Computed values

CoRhAl4 in Cmmm by r2SCAN -> unit cell volume 159.5 Å³, number of atoms in the cell 12
Cr3Ga2C in P4_132, cubic by PBE -> volume of the conventional unit cell (Z = 4) 278.2 Å³
Zr2Ti2Fe2As3 in Imm2, orthorhombic by SevenNet-l3i5 (machine-learned potential) (remark: doubtful: it relaxed to a cell whose proportions differ from the given one's by over 8%) -> volume of the conventional unit cell 569.2 Å³, number of atoms in the cell 36, volume per atom 15.81 Å³
Pt2AuSn4 in R-3m, rhombohedral by r2SCAN -> conventional cell volume (hexagonal axes, Z = 3) 464.1 Å³